Computed values

* tetragonal LaNiCuAs2 (I-4m2): DFT-r2SCAN La 5d contribution to N(EF) in states per eV per La atom 0.50, La 4f contribution to N(EF) in states per eV per La atom 0.12, Ni 3d contribution to N(EF) in states per eV per Ni atom 0.73, Cu 3d contribution to N(EF) in states per eV per Cu atom 0.12, As 4s contribution to N(EF) in states per eV per As atom 0.034, As 4p contribution to N(EF) in states per eV per As atom 0.41
* orthorhombic Fe5Co6Ga (Immm): DFT-r2SCAN Fe 3d contribution to N(EF) in states per eV per Fe atom 0.12, Co 3d contribution to N(EF) in states per eV per Co atom 0.086, Ga 4s contribution to N(EF) in states per eV per Ga atom 0.046, Ga 4p contribution to N(EF) in states per eV per Ga atom 0.23
* Y2Ru2Ga2C (C2/m): DFT-r2SCAN Y 4d contribution to N(EF) in states per eV per Y atom 0.46, Ru 4d contribution to N(EF) in states per eV per Ru atom 0.46, Ga 4s contribution to N(EF) in states per eV per Ga atom 0.029, Ga 4p contribution to N(EF) in states per eV per Ga atom 0.23, C 2p contribution to N(EF) in states per eV per C atom 0.14
* tetragonal PuSF (P4/nmm): DFT-r2SCAN Pu 6d contribution to N(EF) in states per eV per Pu atom 0.032, Pu 5f contribution to N(EF) in states per eV per Pu atom 0.47, S 3p contribution to N(EF) in states per eV per S atom 0.032, F 2p contribution to N(EF) in states per eV per F atom 0.003
* tetragonal NpCr2Si2C (P4/mmm): DFT-r2SCAN Np 6d contribution to N(EF) in states per eV per Np atom 0.23, Np 5f contribution to N(EF) in states per eV per Np atom 0.67, Cr 3d contribution to N(EF) in states per eV per Cr atom 0.44, Si 3p contribution to N(EF) in states per eV per Si atom 0.091, C 2p contribution to N(EF) in states per eV per C atom 0.048
* ε-cobalt (P4132): DFT-r2SCAN Co 3d contribution to N(EF) in states per eV per Co atom 0.63
* monoclinic Rb2Tl2Te2Se (C2/m): r2SCAN+rVV10 Tl 6s contribution to N(EF) in states per eV per Tl atom 0.025, Tl 6p contribution to N(EF) in states per eV per Tl atom 0.007, Te 5s contribution to N(EF) in states per eV per Te atom 0.001, Te 5p contribution to N(EF) in states per eV per Te atom 0.073, Se 4p contribution to N(EF) in states per eV per Se atom 0.005
* Hf6InAl (P4/mmm): DFT-r2SCAN Hf 5d contribution to N(EF) in states per eV per Hf atom 0.79, In 5s contribution to N(EF) in states per eV per In atom 0.020, In 5p contribution to N(EF) in states per eV per In atom 0.26, Al 3p contribution to N(EF) in states per eV per Al atom 0.23
* CaMgPtIn (Amm2): DFT-r2SCAN Ca 3d contribution to N(EF) in states per eV per Ca atom 0.31, Pt 5d contribution to N(EF) in states per eV per Pt atom 0.14, In 5s contribution to N(EF) in states per eV per In atom 0.038, In 5p contribution to N(EF) in states per eV per In atom 0.52
* cubic RhIr3 (Pm-3m): DFT-r2SCAN Rh 4d contribution to N(EF) in states per eV per Rh atom 0.86, Ir 5d contribution to N(EF) in states per eV per Ir atom 0.92
* orthorhombic Ca2Ni3Ga4 (Fmmm): DFT-r2SCAN Ca 3d contribution to N(EF) in states per eV per Ca atom 0.24, Ni 3d contribution to N(EF) in states per eV per Ni atom 0.57, Ga 4s contribution to N(EF) in states per eV per Ga atom 0.063, Ga 4p contribution to N(EF) in states per eV per Ga atom 0.43
* tetragonal CrZn3 (I4/mmm): DFT-r2SCAN Cr 3d contribution to N(EF) in states per eV per Cr atom 0.56, Zn 3d contribution to N(EF) in states per eV per Zn atom 0.008
* orthorhombic Ag4AuZn8 (Pmm2): DFT-r2SCAN Ag 4d contribution to N(EF) in states per eV per Ag atom 0.031, Au 5d contribution to N(EF) in states per eV per Au atom 0.044, Zn 3d contribution to N(EF) in states per eV per Zn atom 0.004
* orthorhombic Pd14GaTe (Amm2): DFT-r2SCAN Pd 4d contribution to N(EF) in states per eV per Pd atom 1.03, Ga 4s contribution to N(EF) in states per eV per Ga atom 0.079, Ga 4p contribution to N(EF) in states per eV per Ga atom 0.19, Te 5s contribution to N(EF) in states per eV per Te atom 0.084, Te 5p contribution to N(EF) in states per eV per Te atom 0.52
* TaIr4Al5 (P4/mmm): DFT-r2SCAN Ta 5d contribution to N(EF) in states per eV per Ta atom 0.51, Ir 5d contribution to N(EF) in states per eV per Ir atom 0.16, Al 3p contribution to N(EF) in states per eV per Al atom 0.067
* tetragonal Ir2InGa2 (I4/mmm): DFT-r2SCAN Ir 5d contribution to N(EF) in states per eV per Ir atom 0.24, In 5s contribution to N(EF) in states per eV per In atom 0.039, In 5p contribution to N(EF) in states per eV per In atom 0.24, Ga 4s contribution to N(EF) in states per eV per Ga atom 0.013, Ga 4p contribution to N(EF) in states per eV per Ga atom 0.085
* orthorhombic YSc4Zr (Amm2): DFT-r2SCAN Y 4d contribution to N(EF) in states per eV per Y atom 0.89, Sc 3d contribution to N(EF) in states per eV per Sc atom 1.00, Zr 4d contribution to N(EF) in states per eV per Zr atom 1.11
* trigonal Li2Mg6Au (P-3m1): DFT-r2SCAN Au 5d contribution to N(EF) in states per eV per Au atom 0.031
* tetragonal Ba3Rh4Ge16 (I4/mmm): DFT-r2SCAN Ba 5d contribution to N(EF) in states per eV per Ba atom 0.28, Rh 4d contribution to N(EF) in states per eV per Rh atom 0.43, Ge 4s contribution to N(EF) in states per eV per Ge atom 0.059, Ge 4p contribution to N(EF) in states per eV per Ge atom 0.42
* tetragonal Ca2CoZnC (P4/mmm): DFT-r2SCAN Ca 3d contribution to N(EF) in states per eV per Ca atom 0.45, Co 3d contribution to N(EF) in states per eV per Co atom 0.55, Zn 3d contribution to N(EF) in states per eV per Zn atom 0.004, C 2p contribution to N(EF) in states per eV per C atom 0.16
* Ti2WZn (P4/mmm): DFT-r2SCAN Ti 3d contribution to N(EF) in states per eV per Ti atom 1.19, W 5d contribution to N(EF) in states per eV per W atom 0.67, Zn 3d contribution to N(EF) in states per eV per Zn atom 0.034
* orthorhombic La2PtGa3 (Fmmm): DFT-r2SCAN La 5d contribution to N(EF) in states per eV per La atom 1.02, La 4f contribution to N(EF) in states per eV per La atom 0.12, Pt 5d contribution to N(EF) in states per eV per Pt atom 0.37, Ga 4s contribution to N(EF) in states per eV per Ga atom 0.024, Ga 4p contribution to N(EF) in states per eV per Ga atom 0.66
* orthorhombic LaCu6Zn6 (Immm): DFT-r2SCAN La 5d contribution to N(EF) in states per eV per La atom 1.58, La 4f contribution to N(EF) in states per eV per La atom 0.075, Cu 3d contribution to N(EF) in states per eV per Cu atom 0.11, Zn 3d contribution to N(EF) in states per eV per Zn atom 0.009
* orthorhombic Pd2PtGa (Fmmm): DFT-r2SCAN Pd 4d contribution to N(EF) in states per eV per Pd atom 0.44, Pt 5d contribution to N(EF) in states per eV per Pt atom 0.87, Ga 4s contribution to N(EF) in states per eV per Ga atom 0.11, Ga 4p contribution to N(EF) in states per eV per Ga atom 0.20
* CsAlSi (P4/nmm): r2SCAN+rVV10 Al 3p contribution to N(EF) in states per eV per Al atom 0.052, Si 3p contribution to N(EF) in states per eV per Si atom 0.35
* orthorhombic Ir3Zn (Imm2): DFT-r2SCAN Ir 5d contribution to N(EF) in states per eV per Ir atom 0.51, Zn 3d contribution to N(EF) in states per eV per Zn atom 0.009
* CuFeAlSe4 (P4122): DFT-r2SCAN Cu 3d contribution to N(EF) in states per eV per Cu atom 0.14, Fe 3d contribution to N(EF) in states per eV per Fe atom 0.25, Al 3p contribution to N(EF) in states per eV per Al atom 0.024, Se 4p contribution to N(EF) in states per eV per Se atom 0.16
* rhombohedral ordered RbHg1.5Zn0.5F6 (R-3m): DFT-r2SCAN Hg 5d contribution to N(EF) in states per eV per Hg atom 0.46, Zn 3d contribution to N(EF) in states per eV per Zn atom 0.23, F 2p contribution to N(EF) in states per eV per F atom 0.25
* tetragonal Cu2NiGe (I4/mmm): DFT-r2SCAN Cu 3d contribution to N(EF) in states per eV per Cu atom 0.10, Ni 3d contribution to N(EF) in states per eV per Ni atom 0.42, Ge 4s contribution to N(EF) in states per eV per Ge atom 0.071, Ge 4p contribution to N(EF) in states per eV per Ge atom 0.34
* Ti2VS6 (P-1): r2SCAN+rVV10 Ti 3d contribution to N(EF) in states per eV per Ti atom 0.087, V 3d contribution to N(EF) in states per eV per V atom 0.58, S 3p contribution to N(EF) in states per eV per S atom 0.043
* hexagonal ordered Rb0.5Na0.5Hg2 (P6/mmm): DFT-r2SCAN Hg 5d contribution to N(EF) in states per eV per Hg atom 0.005
* monoclinic Hf2V3Ge4 (P21/c): DFT-r2SCAN Hf 5d contribution to N(EF) in states per eV per Hf atom 0.36, V 3d contribution to N(EF) in states per eV per V atom 1.13, Ge 4s contribution to N(EF) in states per eV per Ge atom 0.005, Ge 4p contribution to N(EF) in states per eV per Ge atom 0.076